The (11-20) surface of GaAl2GeSiAs3 (R3m) was studied in DFT-r2SCAN, where its r²SCAN adsorption energy of NH equals 0.31 eV, its r²SCAN adsorption energy of NH<sub>2</sub> equals -1.05 eV and its r2SCAN adsorption energy difference (NH minus NH<sub>2</sub>) equals 1.37 eV.